| formula | symmetry | system | functional | remark | result |
|---|---|---|---|---|---|
| Au2In2S3Se | #5 | - | PET-MAD-S 1.6 (machine-learned potential) | - | min. optical phonon freq. at Γ (imag. as negative) 51.15 1/cm |
| MgS2Zn | #33 | - | DFT-r2SCAN | - | min. optical phonon freq. at Γ (imag. as negative) 75.49 1/cm; orientationally averaged electronic relative permittivity εr,∞ 4.486; long-wavelength index of refraction (isotropic average) 2.118 |
| Sr2ZrF8 | I-42m | - | DFT-r2SCAN | - | ⟨q_Bader⟩(Sr) 1.74 e; ⟨q_Bader⟩(Zr) 2.91 e; ⟨q_Bader⟩(F) -0.80 e |
| Mg3CuSn | Pmma | - | DFT-r2SCAN | - | 400–700 nm absorption cross section per volume of a sphere in water in the small-particle limit 8.8 μm²/μm³; 700–1350 nm absorption cross section per volume of a sphere in water in the small-particle limit 2.6 μm²/μm³ |
| Fm-3m KCl (100)/Fm-3m Mg2Si (110) stack | - | - | r2SCAN+rVV10 | - | ideal work of separation 0.443 J m-2; smallest cross-interface atomic separation 2.61 angstrom; interfacial dipole -2.35 eV |
| Ca3Cu2O4Br2 | I4/mmm | - | r2SCAN+rVV10 | - | in-plane (ab) hole effective mass 0.34 mₑ |
| Fr2TlYbF6 | Fm-3m | - | DFT-r2SCAN | - | CBM effective mass 48.00 mₑ |
| chromium metaphosphate (CrP3O9) | #14 | T = 300 K | r2SCAN+U | - | size of cubic forces relative to harmonic forces in per cent for classical thermal motion 13; four-phonon share of heat-carrying phonon scattering in per cent 34; percent of lattice heat conduction due to interband phonon tunneling 23 |
| Ca2Ga3Sr | #123 | - | DFT-HSE06 | - | calculated bandgap energy 0.00 eV |
| Yb/InAlAs2 (110) Schottky junction | - | - | r2SCAN with HSE06 band edges | this method failed a lab check: a barrier's change between two contacts on one III–V crystal; this method failed a lab check: a barrier's change between two nitrides or other such compounds on Si or Ge | p-type Schottky barrier height 1.24 eV |
| La3CuO2S3 | Pnma | at 600 K | DFT-r2SCAN | - | wavenumber below which modes carry 50% of the heat in a polycrystal with 100 nm grains 53 1/cm; wavenumber below which modes carry 90% of the heat in a polycrystal with 100 nm grains 150 1/cm |
| Ca6MoO8 | #139 | Ca 2p3/2 XPS peak | r2SCAN+U | - | VBM-referenced binding energy (BE) 347.19 eV |
| Fm-3m NaF (100)/P4_2/mmc PtS (101) interface | - | - | r2SCAN+rVV10 with HSE06 band edges | - | valence band offset of NaF with respect to PtS -4.52 eV; conduction band offset of NaF with respect to PtS 2.75 eV |
| aluminum selenide (Al2Se3) | #14 | - | r2SCAN+rVV10 | - | ⟨V_Bader⟩(Al) 6.2 Å3; ⟨V_Bader⟩(Se) 39.4 Å3 |
| orthorhombic potassium perchlorate | - | - | DFT-r2SCAN | of the electrons alone, at long wavelengths | double refraction 0.00400 |
| O9Sr4Ta2 | #60 | - | r2SCAN with spin–orbit coupling | - | SOC-induced valence-band spin splitting 0.00 meV; valence-band spin-splitting coefficient α 0.00 eV Å; spin splitting ΔCB 0.00 meV; conduction-band spin-splitting coefficient α 0.00 eV Å |